Simulation summary

r2SCAN meta-GGA gives Hf5C4O in Immm, orthorhombic a volume of the conventional unit cell of 247.7 Å³, a number of formula units Z of 2 and a volume per atom of 12.38 Å³. rev-vdW-DF2 predicts that InBNAs in P3m1 (remark: doubtful: the cell's symmetry or starting geometry may have kept it from a lower structure) has a unit-cell volume (Z = 3) of 169.0 Å³ and a volume per atom of 14.08 Å³. r2SCAN meta-GGA predicts that TaWSi in P3m1, trigonal has a cell volume (Z = 1) of 49.68 Å³. PET-OMat-S (machine-learned potential) predicts that Ru8Ge in I4/mmm, tetragonal has a cell volume V (18 atoms) of 251.3 Å³ and a volume per atom of 13.96 Å³. GFN1-xTB (tight binding) gives B4N2PAs in Cm (remark: doubtful: it relaxed to a cell whose proportions differ from the given one's by over 8%) a volume of the unit cell (16 atoms) of 158.0 Å³. DFT (PBE) predicts that Cu4SnBi10 in R3m, rhombohedral (remark: doubtful: the cell's symmetry or starting geometry may have kept it from a lower structure) has a unit cell volume (hexagonal axes) of 1713 Å³ and a number of formula units Z of 3. DFT-LDA gives AuInS2 in R-3m, rhombohedral a volume of the conventional unit cell (hexagonal axes) of 273.0 Å³ and a number of atoms in the cell of 12. r²SCAN+U predicts that NdMnReO6 in P312, trigonal has a cell volume V of 120.6 Å³ and a number of atoms in the cell of 9.